Calculated properties

HfZrNbN3 (I4mm) by PET-OMat-S (machine-learned potential) => cell volume V (12 atoms) 139.9 Å³
tetragonal Al<sub>4</sub>CoNi (P4/mmm) by r2SCAN+rVV10 => volume of the unit cell (6 atoms) 88.64 Å³
orthorhombic LuPPd (Pnma) by DFT-r2SCAN => cell volume V 204.0 Å³, number of formula units Z 4, volume per atom 17.00 Å³
rhombohedral GeO<sub>3</sub>Ti (R-3) by HSE06+D3 => volume of the unit cell (hexagonal axes) 402.6 Å³, number of atoms in the cell 30
rhombohedral AsGa<sub>5</sub>PSb<sub>3</sub> (R3m) by SevenNet-0 (machine-learned potential) => unit cell volume (hexagonal axes) 801.6 Å³, number of formula units Z 3
monoclinic AgCu<sub>6</sub> (C2/m) by DFT-r2SCAN => unit cell volume 172.8 Å³, number of formula units Z 2
rhombohedral CuIr (R-3m) by DFT-PBEsol => cell volume (hexagonal axes, 6 atoms) 77.62 Å³
Zr2CrMn2Fe (C2/m) by r2SCAN+rVV10 (remark: doubtful) => unit-cell volume (12 atoms) 188.0 Å³